Computed values

ScInN2 in P-3m1, no. 164; PET-OMAD-S (machine-learned potential); volume of the unit cell: 142.2 Å³; number of atoms in the cell: 12